Computed values

Calculations on Pd2AuAl (P4/mmm) with PBEsol yield an electronic DOS in a window of about ±0.2 eV centered on the Fermi energy of 0.318 states/eV per atom, a mean Fermi velocity ⟨vF⟩ of 8.129 10⁵ m/s, a Hill shear modulus of 52.96 GPa, an E_VRH of 144.6 GPa, a second-order elastic constant C11 of 236.8 GPa and a second-order elastic constant C12 of 137.2 GPa.
Calculations on tetragonal Cs₃(SeO₄)F (I4/mcm) with r2SCAN yield an average atomic basin volume of cesium from Bader analysis of 34.6 Å^3, an average atomic basin volume of selenium from Bader analysis of 8.3 Å^3, an average atomic basin volume of oxygen from Bader analysis of 18.1 Å^3 and an average atomic basin volume of fluorine from Bader analysis of 17.4 Å^3.